Simulation summary

MnNiAs (F-43m), (111) surface by DFT-r2SCAN -> surface energy σ 1.44 J/m^2
AuSiP(11-20) (R3m, no. 160) by DFT-r2SCAN -> surface energy σ 0.88 J/m^2
Pd25V5Te8(1 1 0) (I4/m, no. 87) by DFT-PBEsol -> surface energy σ 1.08 J/m^2
GaNiYb(0 0 1) (Pnma, no. 62), t_film = 11.0 Å by DFT-r2SCAN -> surface energy σ 1.39 J/m^2